Within PBEsol, PbZn3Se2Te2 (space group Pm) is found to have a lowest optical phonon frequency at Γ (imaginary shown as negative) of 31.07 cm-1.
MoPt₂Au₂ (space group P-3m1, no. 164) ([1-100] axis strained by +2%, remaining dimensions unchanged) was studied in MACE-MPA-0 (machine-learned potential), where its lowest optical phonon frequency at Γ (imaginary shown as negative) equals 21.99 cm-1.
B3 ZnO (-1.6% [110] uniaxial strain) was studied in Tersoff (force field), where its lowest optical phonon frequency at Γ (imaginary shown as negative) equals 648.0 cm-1.
Within AM05, Mg3HgTe4 (space group P-43m) (-1.5% uniaxial strain along [001]) is found to have a lowest optical phonon frequency at Γ (imaginary shown as negative) of 32.03 cm-1.
Within HISS, BaRh2Sb2 (space group I4/mmm) is found to have a lowest optical phonon frequency at Γ (imaginary shown as negative) of 80.94 cm-1.
Within PBEsol, BaLaNi₂Bi₂ (space group P-3m1, no. 164) is found to have a lowest optical phonon frequency at Γ (imaginary shown as negative) of 19.63 cm-1.
Within PBEsol, Ta₄Nb₅ (space group P-3m1, no. 164) is found to have a lowest optical phonon frequency at Γ (imaginary shown as negative) of 62.44 cm-1, a basal-plane resistivity due to electron-phonon scattering at 300 K of 19.02 uOhm cm, a c-axis resistivity due to electron-phonon scattering at 300 K of 19.37 uOhm cm, an electron-phonon coupling constant λ of 1.098 and a 300 K electron mean free path of 2.755 nm.
CdGa4Bi4Te (space group R3m) (-1.5% biaxial strain in the (11-20) plane) was studied in PET-OMat-S+D3(BJ) (machine-learned potential), where its lowest optical phonon frequency at Γ (imaginary shown as negative) equals 16.86 cm-1.
Ba₃GeSe₅ (space group I4/mcm, no. 140) was studied in MACE-MPA-0+D3(BJ) (machine-learned potential), where its lowest optical phonon frequency at Γ (imaginary shown as negative) equals 29.66 cm-1.
Within SevenNet-0+D3(BJ) (machine-learned potential), Ti₃SO₅ (space group P31m, no. 157) is found to have a lowest optical phonon frequency at Γ (imaginary shown as negative) of 72.38 cm-1.
Y₂RuCo₃ (space group R-3m, no. 166) was studied in HSE06, where its lowest optical phonon frequency at Γ (imaginary shown as negative) equals 126.0 cm-1.
Within PET-OMAD-S (machine-learned potential), SrSn₂Se₃ (space group P-3m1, no. 164) is found to have a lowest optical phonon frequency at Γ (imaginary shown as negative) of 42.99 cm-1, a directionally averaged lattice thermal conductivity κ_L at 300 K of 1.272 W/(m K), a lattice contribution to the thermal conductivity normal to the c axis at 300 K of 1.285 W/(m K), a c-axis κ_lat at 300 K of 1.246 W/(m K) and a κ_l,avg (300 K, no isotope scattering) of 1.277 W/(m K).
Within r2SCAN, K₂NiBr₅ (space group I4mm, no. 107) is found to have a lowest optical phonon frequency at Γ (imaginary shown as negative) of 22.34 cm-1.
Within PET-OMat-S (machine-learned potential), In₃SbTe₂ (space group Immm, no. 71) is found to have a lowest optical phonon frequency at Γ (imaginary shown as negative) of 32.76 cm-1.
Within HSE06, ordered Rb₀.₅Li₂.₅Bi (space group P3m1, no. 156) is found to have a lowest optical phonon frequency at Γ (imaginary shown as negative) of 26.64 cm-1.
Within r2SCAN, RbInS2 (space group I-4m2) is found to have a lowest optical phonon frequency at Γ (imaginary shown as negative) of 66.10 cm-1, a directionally averaged lattice thermal conductivity κ_L at 300 K of 2.731 W/(m K), a lattice contribution to the thermal conductivity normal to the c axis at 300 K of 3.355 W/(m K), a c-axis κ_lat at 300 K of 1.484 W/(m K) and a κ_l,avg (300 K, no isotope scattering) of 2.750 W/(m K).